Calculated properties

Calculations on Cs2ClF (R-3m) with r2SCAN+rVV10 yield a unit-cell volume (hexagonal axes) of 394.1 Å³, a number of formula units Z of 3 and a volume per atom of 32.84 Å³.
With r2SCAN, we obtain for Zr2V6Sb9 (P4/nmm) a unit-cell volume of 706.5 Å³ and a number of formula units Z of 2.